Computed values

Within r2SCAN, InGa2Sn2 in I4/mmm is found to have a principal EFG component V_zz at the In site of -2.59 ×10²¹ V/m², an asymmetry parameter of the electric field gradient at In of 0.00, a size of the In NMR quadrupolar coupling C_Q of 48.3 MHz, a highest nuclear quadrupole resonance frequency of indium of 8.05 MHz, a principal EFG component V_zz at the Ga site of -7.33 ×10²¹ V/m² and an asymmetry parameter of the electric field gradient at Ga of 0.00.

Within r2SCAN, SrNiSn₂ in R3̄m is found to have a principal EFG component V_zz at the Sr site of 1.54 ×10²¹ V/m², an asymmetry parameter of the electric field gradient at Sr of 0.00, a size of the Sr NMR quadrupolar coupling C_Q of 11.3 MHz, a highest nuclear quadrupole resonance frequency of strontium of 1.89 MHz, a principal EFG component V_zz at the Ni site of -1.14 ×10²¹ V/m² and an asymmetry parameter of the electric field gradient at Ni of 0.00.

LaCu2Ga3 in P6/mmm was studied in r2SCAN, where its principal EFG component V_zz at the La site equals 6.06 ×10²¹ V/m², its asymmetry parameter of the electric field gradient at La equals 0.00, its size of the La NMR quadrupolar coupling C_Q equals 30.2 MHz, its highest nuclear quadrupole resonance frequency of lanthanum equals 6.47 MHz, its principal EFG component V_zz at the Cu site equals -0.78 ×10²¹ V/m² and its asymmetry parameter of the electric field gradient at Cu equals 0.00.

Within r2SCAN+U, Cu₂MgMn₃O₈ in P4₃32 is found to have a principal EFG component V_zz at the Cu site of 2.51 ×10²¹ V/m², an asymmetry parameter of the electric field gradient at Cu of 0.00, a size of the Cu NMR quadrupolar coupling C_Q of 13.4 MHz, a highest nuclear quadrupole resonance frequency of copper of 6.68 MHz, a principal EFG component V_zz at the Mg site of -1.33 ×10²¹ V/m² and an asymmetry parameter of the electric field gradient at Mg of 0.00.

Within r2SCAN, Cr₄AlSiC₂ in P6̄m2 is found to have a principal EFG component V_zz at the Al site of -3.38 ×10²¹ V/m², an asymmetry parameter of the electric field gradient at Al of 0.00, a size of the Al NMR quadrupolar coupling C_Q of 12.0 MHz, a highest nuclear quadrupole resonance frequency of aluminum of 3.59 MHz, a principal EFG component V_zz at the Si site of -6.97 ×10²¹ V/m² and an asymmetry parameter of the electric field gradient at Si of 0.16.

Within r2SCAN+rVV10, La₄PSe₃ in Cmmm is found to have a principal EFG component V_zz at the P site of -0.31 ×10²¹ V/m² and an asymmetry parameter of the electric field gradient at P of 0.48.

SrAg2Ga in Pnma was studied in r2SCAN, where its principal EFG component V_zz at the Ga site equals 5.16 ×10²¹ V/m², its asymmetry parameter of the electric field gradient at Ga equals 0.04, its size of the Ga NMR quadrupolar coupling C_Q equals 21.3 MHz and its highest nuclear quadrupole resonance frequency of gallium equals 10.7 MHz.

KLiThTe3 in P21/m was studied in r2SCAN+rVV10, where its principal EFG component V_zz at the K site equals 0.45 ×10²¹ V/m², its asymmetry parameter of the electric field gradient at K equals 0.57, its size of the K NMR quadrupolar coupling C_Q equals 0.655 MHz, its highest nuclear quadrupole resonance frequency of potassium equals 0.345 MHz, its principal EFG component V_zz at the Li site equals 0.035 ×10²¹ V/m² and its asymmetry parameter of the electric field gradient at Li equals 0.81.

Within r2SCAN, K₃Pd₂O₄ in Cmcm is found to have a principal EFG component V_zz at the O site of -6.02 ×10²¹ V/m², an asymmetry parameter of the electric field gradient at O of 0.52, a size of the O NMR quadrupolar coupling C_Q of 3.73 MHz and a highest nuclear quadrupole resonance frequency of oxygen of 1.07 MHz.

CePt₃ in Pm3̄m was studied in r2SCAN, where its principal EFG component V_zz at the Ce site equals 0.00 ×10²¹ V/m².

Y3Ag2Ga9 in Immm was studied in r2SCAN, where its principal EFG component V_zz at the Ag site equals -1.13 ×10²¹ V/m² and its asymmetry parameter of the electric field gradient at Ag equals 0.69.

CsGaGeO₄ in P6₃ was studied in r2SCAN, where its principal EFG component V_zz at the Cs site equals -3.76 ×10²¹ V/m², its asymmetry parameter of the electric field gradient at Cs equals 0.00, its size of the Cs NMR quadrupolar coupling C_Q equals 0.312 MHz, its highest nuclear quadrupole resonance frequency of cesium equals 0.067 MHz, its principal EFG component V_zz at the Ga site equals 1.63 ×10²¹ V/m² and its asymmetry parameter of the electric field gradient at Ga equals 0.00.

Li₂BaS₂ in I4/mmm was studied in r2SCAN, where its principal EFG component V_zz at the Li site equals -0.008 ×10²¹ V/m², its asymmetry parameter of the electric field gradient at Li equals 0.00, its size of the Li NMR quadrupolar coupling C_Q equals 0.0082 MHz, its highest nuclear quadrupole resonance frequency of lithium equals 0.0041 MHz, its principal EFG component V_zz at the Ba site equals -0.78 ×10²¹ V/m² and its asymmetry parameter of the electric field gradient at Ba equals 0.00.

Within r2SCAN, Zr₂Ni₉Al in P4/mmm is found to have a principal EFG component V_zz at the Zr site of 0.46 ×10²¹ V/m², an asymmetry parameter of the electric field gradient at Zr of 0.00, a size of the Zr NMR quadrupolar coupling C_Q of 1.95 MHz, a highest nuclear quadrupole resonance frequency of zirconium of 0.586 MHz, a principal EFG component V_zz at the Al site of -0.26 ×10²¹ V/m² and an asymmetry parameter of the electric field gradient at Al of 0.00.

CsHgN in C2/m was studied in r2SCAN+rVV10, where its principal EFG component V_zz at the Cs site equals -5.66 ×10²¹ V/m², its asymmetry parameter of the electric field gradient at Cs equals 0.17, its size of the Cs NMR quadrupolar coupling C_Q equals 0.470 MHz, its highest nuclear quadrupole resonance frequency of cesium equals 0.100 MHz, its principal EFG component V_zz at the N site equals -6.69 ×10²¹ V/m² and its asymmetry parameter of the electric field gradient at N equals 1.

Tl₂CaMgCl₆ in C2/m was studied in r2SCAN+rVV10, where its principal EFG component V_zz at the Mg site equals -0.16 ×10²¹ V/m², its asymmetry parameter of the electric field gradient at Mg equals 0.92, its size of the Mg NMR quadrupolar coupling C_Q equals 0.770 MHz and its highest nuclear quadrupole resonance frequency of magnesium equals 0.206 MHz.

Within r2SCAN, Ni₂GaAl₂ in P3̄m1 is found to have a principal EFG component V_zz at the Ga site of 12.8 ×10²¹ V/m², an asymmetry parameter of the electric field gradient at Ga of 0.00, a size of the Ga NMR quadrupolar coupling C_Q of 53.0 MHz, a highest nuclear quadrupole resonance frequency of gallium of 26.5 MHz, a principal EFG component V_zz at the Al site of -2.50 ×10²¹ V/m² and an asymmetry parameter of the electric field gradient at Al of 0.00.

Y₂NiRuAl in Imm2 was studied in r2SCAN, where its principal EFG component V_zz at the Ru site equals -12.6 ×10²¹ V/m², its asymmetry parameter of the electric field gradient at Ru equals 0.59, its size of the Ru NMR quadrupolar coupling C_Q equals 140 MHz, its highest nuclear quadrupole resonance frequency of ruthenium equals 39.7 MHz, its principal EFG component V_zz at the Al site equals 3.67 ×10²¹ V/m² and its asymmetry parameter of the electric field gradient at Al equals 0.54.

TmAsS in Pnma was studied in r2SCAN, where its principal EFG component V_zz at the As site equals -30.1 ×10²¹ V/m², its asymmetry parameter of the electric field gradient at As equals 0.14, its size of the As NMR quadrupolar coupling C_Q equals 227 MHz, its highest nuclear quadrupole resonance frequency of arsenic equals 114 MHz, its principal EFG component V_zz at the S site equals -2.64 ×10²¹ V/m² and its asymmetry parameter of the electric field gradient at S equals 0.12.

Within r2SCAN, Ca8Pd2Zn in Cm is found to have a principal EFG component V_zz at the Pd site of -4.91 ×10²¹ V/m², an asymmetry parameter of the electric field gradient at Pd of 0.35, a size of the Pd NMR quadrupolar coupling C_Q of 78.4 MHz, a highest nuclear quadrupole resonance frequency of palladium of 23.0 MHz, a principal EFG component V_zz at the Zn site of -1.13 ×10²¹ V/m² and an asymmetry parameter of the electric field gradient at Zn of 0.38.

Within r2SCAN, La₂MnIr₃Ge₄ in P4̄m2 is found to have a principal EFG component V_zz at the La site of 5.32 ×10²¹ V/m², an asymmetry parameter of the electric field gradient at La of 0.14, a size of the La NMR quadrupolar coupling C_Q of 26.5 MHz, a highest nuclear quadrupole resonance frequency of lanthanum of 5.67 MHz and an asymmetry parameter of the electric field gradient at Mn of 0.95.

Within r2SCAN+rVV10, ZrTaTe₄ in P3̄m1 is found to have a principal EFG component V_zz at the Zr site of -4.98 ×10²¹ V/m², an asymmetry parameter of the electric field gradient at Zr of 0.00, a size of the Zr NMR quadrupolar coupling C_Q of 21.2 MHz, a highest nuclear quadrupole resonance frequency of zirconium of 6.36 MHz, a principal EFG component V_zz at the Ta site of -20.1 ×10²¹ V/m² and an asymmetry parameter of the electric field gradient at Ta of 0.00.

Within r2SCAN+rVV10, KYCdCl₆ in P3̄1c is found to have a principal EFG component V_zz at the K site of -0.136 ×10²¹ V/m², an asymmetry parameter of the electric field gradient at K of 0.00, a size of the K NMR quadrupolar coupling C_Q of 0.198 MHz, a highest nuclear quadrupole resonance frequency of potassium of 0.099 MHz, a principal EFG component V_zz at the Y site of 0.48 ×10²¹ V/m² and an asymmetry parameter of the electric field gradient at Y of 0.00.

Within r2SCAN+rVV10, Sr₂MnGaSe₅ in Cmc2₁ is found to have a principal EFG component V_zz at the Mn site of -1.41 ×10²¹ V/m², an asymmetry parameter of the electric field gradient at Mn of 0.64, a size of the Mn NMR quadrupolar coupling C_Q of 11.3 MHz, a highest nuclear quadrupole resonance frequency of manganese of 3.16 MHz, a principal EFG component V_zz at the Ga site of -4.36 ×10²¹ V/m² and an asymmetry parameter of the electric field gradient at Ga of 0.39.

Within r2SCAN, Ag2FeGeS4 in I-42m is found to have a principal EFG component V_zz at the Ag site of -6.04 ×10²¹ V/m², an asymmetry parameter of the electric field gradient at Ag of 0.00, a principal EFG component V_zz at the Fe site of -10.9 ×10²¹ V/m², an asymmetry parameter of the electric field gradient at Fe of 0.04, a principal EFG component V_zz at the Ge site of 1.11 ×10²¹ V/m² and an asymmetry parameter of the electric field gradient at Ge of 0.03.

SrRh₂Zn₂ in I4/mmm was studied in r2SCAN, where its principal EFG component V_zz at the Sr site equals 2.55 ×10²¹ V/m², its asymmetry parameter of the electric field gradient at Sr equals 0.00, its size of the Sr NMR quadrupolar coupling C_Q equals 18.8 MHz, its highest nuclear quadrupole resonance frequency of strontium equals 3.14 MHz, its principal EFG component V_zz at the Rh site equals 3.31 ×10²¹ V/m² and its asymmetry parameter of the electric field gradient at Rh equals 0.00.

Within r2SCAN, ScAuSi in Pnma is found to have a principal EFG component V_zz at the Sc site of -1.07 ×10²¹ V/m², an asymmetry parameter of the electric field gradient at Sc of 0.64, a size of the Sc NMR quadrupolar coupling C_Q of 5.69 MHz, a highest nuclear quadrupole resonance frequency of scandium of 1.17 MHz, a principal EFG component V_zz at the Si site of 2.89 ×10²¹ V/m² and an asymmetry parameter of the electric field gradient at Si of 0.52.

Within r2SCAN, Sr2InRhO5 in Cmc21 is found to have a principal EFG component V_zz at the In site of -11.0 ×10²¹ V/m², an asymmetry parameter of the electric field gradient at In of 0.45, a size of the In NMR quadrupolar coupling C_Q of 206 MHz, a highest nuclear quadrupole resonance frequency of indium of 33.8 MHz, a principal EFG component V_zz at the Rh site of -5.00 ×10²¹ V/m² and an asymmetry parameter of the electric field gradient at Rh of 0.58.

Within r2SCAN, ThScZn₂Ga₂ in P3̄m1 is found to have a principal EFG component V_zz at the Th site of -12.6 ×10²¹ V/m², an asymmetry parameter of the electric field gradient at Th of 0.00, a size of the Th NMR quadrupolar coupling C_Q of 944 MHz, a highest nuclear quadrupole resonance frequency of thorium of 283 MHz, a principal EFG component V_zz at the Sc site of -1.76 ×10²¹ V/m² and an asymmetry parameter of the electric field gradient at Sc of 0.00.

Fr₂YbF₆ in P6̄2m was studied in r2SCAN, where its principal EFG component V_zz at the Fr site equals 23.0 ×10²¹ V/m² and its asymmetry parameter of the electric field gradient at Fr equals 0.08.

HfCuGa₅ in P4/mmm was studied in r2SCAN, where its principal EFG component V_zz at the Hf site equals -6.75 ×10²¹ V/m², its asymmetry parameter of the electric field gradient at Hf equals 0.00, its size of the Hf NMR quadrupolar coupling C_Q equals 550 MHz, its highest nuclear quadrupole resonance frequency of hafnium equals 118 MHz, its principal EFG component V_zz at the Cu site equals 1.37 ×10²¹ V/m² and its asymmetry parameter of the electric field gradient at Cu equals 0.00.

Within r2SCAN+rVV10, Sr₂GeP₂ in P2₁/c is found to have a principal EFG component V_zz at the Ge site of 11.5 ×10²¹ V/m², an asymmetry parameter of the electric field gradient at Ge of 0.45, a size of the Ge NMR quadrupolar coupling C_Q of 54.5 MHz and a highest nuclear quadrupole resonance frequency of germanium of 8.92 MHz.